First-principles data

- zinc blende ZnS, diffusion of the Al_Zn-V_Zn complex, charge state -1: RPA+ on r2SCAN's orbitals (remark: this method missed its lab check) 3D migration barrier 1.46 eV